DFT results

Within r2SCAN meta-GGA, fluor-topaz (Al2SiO4F2) is found to have a static permittivity of 6.5. Experiment gives it a static permittivity of 6.56 (topaz, slowly varying field). Within r2SCAN+U, monoclinic V4CrCuO12 (C2, no. 5) is found to have a hole mass (at 4° from a) of 15 m_e, a hole mass (along b) of 19 m_e and a hole mass (at 4° from the normal to the ab plane) of 36 m_e. orthorhombic AuCuSb2 (Amm2, no. 38) was studied in r2SCAN meta-GGA, where its electrons per atom (filled shells, Sb 5p) equals 3.4 and its band centre from the Fermi level (filled shells, Sb 5p) equals -3.36 eV. Within r2SCAN meta-GGA, hexagonal Y6Ca2SrO12 (P-6, no. 174) is found to have an energy of formation of -3.60 eV/atom.